HgTe (F-43m) by r2SCAN-L => cell volume V 291.4 Å³, number of atoms in the cell 8, volume per atom 36.43 Å³
In6N2As3Sb (P3m1) by LAK => cell volume V 314.3 Å³, number of formula units Z 1, volume per atom 26.19 Å³
Heusler VNi₂Al by MACE-MPA-0 (machine-learned potential) => unit cell volume (Z = 4) 194.2 Å³
O3 Sn1 Sr1 (Cmcm) by MACE-MPA-0 (machine-learned potential) => conventional cell volume (20 atoms) 275.0 Å³
Ag1 Al4 K3 O8 (P2₁/c) by r2SCAN+rVV10 => unit cell volume 871.0 Å³, number of atoms in the cell 64, volume per atom 13.61 Å³
Sb4Te3 (R-3m) by r2SCAN+D3(BJ) => unit cell volume (hexagonal axes, 42 atoms) 1346 Å³
O4 Pb1 Si1 (I-4) by MACE-MPA-0 (machine-learned potential) => volume of the conventional unit cell (Z = 2) 230.6 Å³
O2 Pd1 Rh1 (R-3m) by MACE-MPA-0 (machine-learned potential) => cell volume (hexagonal axes, Z = 3) 151.3 Å³
LiYPCl (R3m) by PET-MAD-S 1.6+D3(BJ) (machine-learned potential) => unit cell volume (hexagonal axes, 12 atoms) 260.5 Å³
As1 Li1 Zn1 (P6₃mc) by WC => unit cell volume (6 atoms) 98.68 Å³
Rh2 S1 Sc2 Te1 (P-4m2) by r2SCAN+D3(BJ)-ATM => unit cell volume 112.6 Å³, number of formula units Z 1
In2 Ni6 Sb1 Sn3 (Pmm2) by PBEsol => unit cell volume 201.6 Å³, number of formula units Z 1, volume per atom 16.80 Å³